Computed values

When Ga₂InMg₄ (space group #166) is calculated with r²SCAN, the bulk resistivity times mean free path along the axis where the product is largest is 17.6 ×10⁻¹⁶ Ω m².
When BPd₂Rh₄Sn₂ (space group #139) is calculated with r²SCAN, the bulk resistivity times mean free path along the axis where the product is largest is 25.4 ×10⁻¹⁶ Ω m².
When Al₂GaSc₄Zn (space group #166) is calculated with r²SCAN, the bulk resistivity times mean free path along the axis where the product is largest is 22.2 ×10⁻¹⁶ Ω m².
When RuZn₅Zr₆ (space group #65) is calculated with r²SCAN, the bulk resistivity times mean free path along the axis where the product is largest is 83.9 ×10⁻¹⁶ Ω m².
When Ag₄La₅Mg₄ (space group #87) is calculated with r²SCAN, the bulk resistivity times mean free path along the axis where the product is largest is 25.5 ×10⁻¹⁶ Ω m².
When Al₅Co₂CuTi₂ (space group #127) is calculated with r²SCAN, the bulk resistivity times mean free path along the axis where the product is largest is 31.2 ×10⁻¹⁶ Ω m².
When In₅Zn₂Zr₄ (space group #10) is calculated with r²SCAN, the bulk resistivity times mean free path along the axis where the product is largest is 73.5 ×10⁻¹⁶ Ω m².
When Ni₄Sn₆Sr (space group #121) is calculated with r²SCAN, the bulk resistivity times mean free path along the axis where the product is largest is 19.6 ×10⁻¹⁶ Ω m².
When AlB₄Ti₃ (space group #47) is calculated with r²SCAN, the bulk resistivity times mean free path along the axis where the product is largest is 25.7 ×10⁻¹⁶ Ω m².
We ran r²SCAN+rVV10 on Ag₄Bi₃GeTe₈ (space group #166) and found that its bulk resistivity times mean free path along the axis where the product is largest is 46.1 ×10⁻¹⁶ Ω m².
When Co₉MnNb₂ (space group #123) is calculated with r²SCAN, the bulk resistivity times mean free path along the axis where the product is largest is 23.3 ×10⁻¹⁶ Ω m² and the current spin polarisation P is -1 %.
When Sc5Zr5Sn6 (space group Amm2) is calculated with r²SCAN, the bulk resistivity times mean free path along the axis where the product is largest is 49.4 ×10⁻¹⁶ Ω m².
We ran r²SCAN on Co₃Nb₂Rh₃ (space group #47) and found that its bulk resistivity times mean free path along the axis where the product is largest is 19.0 ×10⁻¹⁶ Ω m² and its current spin polarisation P is -30 %.
We ran r²SCAN on Ca2Pd (space group P-62m) and found that its bulk resistivity times mean free path along the axis where the product is largest is 28.0 ×10⁻¹⁶ Ω m².
When AsPd₆Sr₂Te (space group #59) is calculated with r²SCAN, the bulk resistivity times mean free path along the axis where the product is largest is 39.6 ×10⁻¹⁶ Ω m².
When La5Ga2Si (space group I4/mcm) is calculated with r²SCAN, the bulk resistivity times mean free path along the axis where the product is largest is 36.0 ×10⁻¹⁶ Ω m² and the current spin polarisation P is -10 %.
We ran r²SCAN on CuNi₂V (space group #123) and found that its bulk resistivity times mean free path along the axis where the product is largest is 8.89 ×10⁻¹⁶ Ω m² and its current spin polarisation P is 2 %.
We ran r²SCAN on Bi₂IrTi₆ (space group #189) and found that its bulk resistivity times mean free path along the axis where the product is largest is 73.1 ×10⁻¹⁶ Ω m².
When AsS₄Sc₆ (space group #63) is calculated with r²SCAN, the bulk resistivity times mean free path along the axis where the product is largest is 26.4 ×10⁻¹⁶ Ω m².
We ran r²SCAN on ScY₅Zn₆ (space group #65) and found that its bulk resistivity times mean free path along the axis where the product is largest is 16.4 ×10⁻¹⁶ Ω m².
When Al₁₆Ba₂Pt₉ (space group #71) is calculated with r²SCAN, the bulk resistivity times mean free path along the axis where the product is largest is 49.6 ×10⁻¹⁶ Ω m².
We ran r²SCAN on AgGa₄RhY₂ (space group #38) and found that its bulk resistivity times mean free path along the axis where the product is largest is 22.0 ×10⁻¹⁶ Ω m².
When In₃Rh₂ (space group #164) is calculated with r²SCAN, the bulk resistivity times mean free path along the axis where the product is largest is 12.6 ×10⁻¹⁶ Ω m².
We ran r²SCAN+rVV10 on AsBa₆Pd₂ (space group #12) and found that its bulk resistivity times mean free path along the axis where the product is largest is 95.6 ×10⁻¹⁶ Ω m² and its current spin polarisation P is 32 %.